At the r2SCAN+U shifted to the HSE06 gap level, tetragonal FeLaBaO₄ (No. 107) shows a long-wavelength limit of the optical refractive index n∞ of 2.14, an ε_inf of 4.60, a real part of the complex refractive index at 589 nm of 2.22, a long-wavelength birefringence of 0.035, a double refraction for 589 nm light of 0.035 and an Abbe coefficient of 22.
At the DFT-HSE06 level, rhombohedral TiRb₆F₁₂ (No. 148) shows a calculated band gap Eg of 0.00 eV.
According to DFT (LDA), tetragonal Al₄IrCeSi₂ (No. 123) (remark: doubtful: the average over energy may be far from the value at the Fermi level itself, and can even change the other way) has an average DOS within approximately ±0.2 eV of the Fermi level of 1.077 states/eV per atom.
At the r2SCAN shifted to the HSE06 gap level, monoclinic BiSr₂SbO₆ (No. 12) shows a real part of the refractive index for E ∥ b at 589 nm of 2.15, a refractive index at 589 nm for light polarized at 5° to a of 2.16 and a refractive index at 589 nm for light polarized nearly perpendicular to the ab plane of 2.20.
At the r2SCAN+rVV10 level, Ag2TaF8 (C2/m) shows a stiffness coefficient c44 of 5.2 GPa, a stiffness coefficient c55 of 16.0 GPa, a stiffness coefficient c66 of 0.7 GPa, a stiffness coefficient c15 of -10.3 GPa, a stiffness coefficient c25 of -0.1 GPa and a stiffness coefficient c35 of -21.5 GPa.
According to DFT-r2SCAN, monoclinic CuAg₄Co₃ (No. 10) has an atomic volume of 14.5 Å3/atom.
According to DFT-r2SCAN, triclinic SrSbVO₅ (No. 2) (-1% biaxial strain in the (100) plane) has an atomic volume of 15.5 Å3/atom.
At the MACE-MPA-0 (machine-learned potential) level, rhombohedral Ga₄SiGe₃O₁₄ (No. 166) shows a lowest zone-centre optic mode frequency (negative when imaginary) of -154.2 1/cm.
According to r2SCAN+U shifted to the HSE06 gap, trigonal Ni₂SrRb₃F₉ (No. 164) has a threshold energy for direct absorption of 1 per micrometer of 6.78 eV, a calculated excess of the optical onset over the energy gap of 0.29 eV, a threshold energy for direct absorption of 10 per micrometer of 6.83 eV, a direct absorption coefficient at 589 nm of 0.00 per μm and an ideal PCE at 0.5 μm absorber thickness (direct transitions only) of 0.0 %.
At the r2SCAN+rVV10 level, MoSeS (P-3m1) (at 600 K) shows a median phonon group velocity (heat-carrying modes, minimum-κ direction) of 1.6 km/s and a median phonon scattering time for heat-carrying modes in the direction of poorest heat conduction of 54 ps.
At the r2SCAN+U level, rhombohedral U₃MnRb₂O₁₁ (No. 167) shows a total magnetic moment per atom of 0.29 μ_B/atom.
According to DFT-PBEsol, tetragonal CrCuBaAs₂ (No. 119) (spins up-up-down) has a calculated band gap Eg of 0.00 eV.
According to DFT-PBEsol, AuAlGeSe4 (I-4) has a lowest zone-centre optic mode frequency (negative when imaginary) of 36.85 1/cm.
According to DFT-r2SCAN, orthorhombic AlPd₂Y₂ (No. 71) has an imaginary part of the interband dielectric function at 3 eV of 5.9 and an imaginary part of the interband dielectric function at 5 eV of 7.1.
According to DFT-r2SCAN, CeCo4B4-type Rh₄YB₄ (101) (B termination above a half layer of Y and Rh) has a vacuum work function of 3.73 eV.
According to DFT-r2SCAN, hexagonal RuMg₂LiH₇ (No. 194) has a stiffness coefficient c11 of 125 GPa, a stiffness coefficient c12 of 26.1 GPa, a stiffness coefficient c13 of 29.7 GPa, a stiffness coefficient c33 of 105 GPa and a stiffness coefficient c44 of 35.2 GPa.
At the DFT-r2SCAN level, monoclinic Ca₂Ge₃O₈ (No. 12) shows an average on-site IFC (Ca) of 155 N/m, an average on-site IFC (Ge) of 436 N/m and an average on-site IFC (O) of 245 N/m.
According to G₀W₀@r2SCAN, BaAl4Se7 (Pc) (on the r2SCAN+rVV10 structure) has a calculated direct gap Eg^dir of 4.15 eV.
At the DFT-r2SCAN level, tetragonal RhGaMgO₄ (No. 91) shows a Mg-site Vzz of -0.027 ×10²¹ V/m², an EFG asymmetry parameter η at the Mg site of 0.93, an abs(CQ) for Mg of 0.131 MHz, a highest NQR transition frequency for Mg of 0.035 MHz, a Ga-site Vzz of -1.68 ×10²¹ V/m² and an EFG asymmetry parameter η at the Ga site of 0.34.
At the DFT-r2SCAN level, monoclinic PtSr₈Si₂O₁₄ (No. 5) shows an E above hull of 3 meV per atom, a crystal binding energy relative to isolated atoms of 5.70 eV/atom, a ρ of 5.35 g cm⁻³ and a spin-orbit-corrected formation energy per atom of -2.941 eV/atom.
According to DFT-r2SCAN, cadmium on zinc sulfide (110) has an interface energy of 0.11 J m⁻².
According to r2SCAN+rVV10 with HSE06 band edges, a cubic ZrIr₃(111)/hexagonal molybdenum ditelluride (0001) stack (remark: this method failed a lab check: a barrier's change between two metals on one substrate) has a Schottky barrier Φn of 0.38 eV and a Schottky barrier Φp of 0.83 eV.
According to r2SCAN+rVV10 with HSE06 band edges, a fcc copper(100)/tetragonal barium peroxide (001) stack (remark: this method failed a lab check: a barrier's change between two metals on one substrate) has a Schottky barrier Φn of 2.30 eV and a Schottky barrier Φp of 1.56 eV.
At the r2SCAN+rVV10 level, the lead(110)/ML phosphorene junction shows a Wad (unrelaxed) of 0.491 J m⁻², an interfacial separation d_int of 2.989 Å and a contact work function of 3.810 eV.